Simulation summary

K₂Pb₂O₃ (I2₁3) / PBE / magnetic moment per formula unit: 0.00 μB
SnSbSF3 (Pm) / r2SCAN / magnetic moment per formula unit: 0.00 μB
VNi₁₄Rh (Amm2) / r2SCAN / magnetic moment per formula unit: 8.52 μB
Rb3LuF6 (Fm-3m) / r2SCAN / magnetic moment per formula unit: 0.00 μB
LiPd₄In₃ (Im3̄m) / r2SCAN / magnetic moment per formula unit: 0.00 μB
Pm₃S₄ (I4̄2d) / r2SCAN+rVV10 (remark: 4f moments left out) / magnetic moment per formula unit: 0.00 μB
GdPdSn (Pnma) / PBE / magnetic moment per formula unit: 0.00 μB
WMo₂VSe₈ (P6̄m2) / PBE+D3(BJ) (remark: another spin order may be lower) / magnetic moment per formula unit: 0.84 μB